First-principles data

RPBE predicts that palladinite (palladous oxide) (pressure: 10 GPa) has a lowest optical phonon at the zone centre (negative if imaginary) of 151.5 cm⁻¹. DFT-PBEsol gives trilithium antimonide (Fm-3m) (-1.6% isotropic strain within the (001) plane) a lowest optical phonon at the zone centre (negative if imaginary) of 168.8 cm⁻¹. DFT (LDA) predicts that AgMgP (F-43m) has a lowest optical phonon at the zone centre (negative if imaginary) of 187.0 cm⁻¹. PET-MAD-S 1.6 (machine-learned potential) predicts that TaSiB₂ (R-3m) has a lowest optical phonon at the zone centre (negative if imaginary) of 154.7 cm⁻¹.